Simulation summary

formula, symmetry, functional, result
K2CrO4, Pnma, rVV10, cell volume 462.0 Å³; number of formula units Z 4; volume per atom 16.50 Å³
Cd3HgSe3S, "Amm2, No. 38", hybrid DFT (HSE06), cell volume V 452.3 Å³; number of formula units Z 2
NbC, P-6m2, MACE-MPA-0 (machine-learned potential), unit cell volume 23.52 Å³; number of atoms in the cell 2; volume per atom 11.76 Å³
HfSiC2, "R3m, No. 160", TPSS, cell volume V (hexagonal axes) 158.1 Å³; number of atoms in the cell 12; volume per atom 13.17 Å³
AgBiS2, "R-3m, No. 166", PET-OMAD-S (machine-learned potential), unit cell volume (hexagonal axes) 254.8 Å³; number of atoms in the cell 12
Si5C, "P3m1, No. 156", PET-OMAD-S (machine-learned potential), unit-cell volume (Z = 1) 99.04 Å³
K2AgBi, "Cmcm, No. 63", r2SCAN+rVV10, cell volume 555.8 Å³; number of formula units Z 4
BaMg3Zn, "P63/mmc, No. 194", DFT (r2SCAN), unit-cell volume (10 atoms) 278.0 Å³; volume per atom 27.80 Å³
Pd2AgSn2, P-3m1, r2SCAN+SOC, conventional cell volume (5 atoms) 98.21 Å³
Ti2NbVO8, "P1, No. 1", DFT-PBEsol, unit-cell volume 126.9 Å³; number of formula units Z 1
GeO2, I4/m, DFT-PBEsol, cell volume 276.2 Å³; number of atoms in the cell 24
LiAl2B6, "P6/mmm, No. 191", SCAN, volume of the unit cell (9 atoms) 74.52 Å³
ZrTa2Nb2, "R-3m, No. 166", DFT (r2SCAN), unit cell volume (hexagonal axes) 282.9 Å³; number of formula units Z 3
Cs2S2O3·H2O, "C2/m, No. 12", DFT (r2SCAN), cell volume V (40 atoms) 736.4 Å³; volume per atom 18.41 Å³
NbSiC2, P63mc, SevenNet-0 (machine-learned potential), unit cell volume 98.68 Å³; number of formula units Z 2
SbB5N6, "Cm, No. 8", rev-vdW-DF2, cell volume 272.6 Å³; number of atoms in the cell 24